{"formula": "Er2Na2B2TeO10", "sg": "P21/c", "xc": "DFT (r2SCAN)", "second-order elastic constant C11 [GPa]": 180, "second-order elastic constant C12 [GPa]": 88.2, "second-order elastic constant C13 [GPa]": 65.7, "second-order elastic constant C22 [GPa]": 199, "second-order elastic constant C23 [GPa]": 68.4, "second-order elastic constant C33 [GPa]": 210}
{"formula": "FeSc2SnO6", "sg": "P1", "xc": "r2SCAN+U", "second-order elastic constant C45 [GPa]": -5.6, "second-order elastic constant C46 [GPa]": -0.2, "second-order elastic constant C56 [GPa]": 5.8}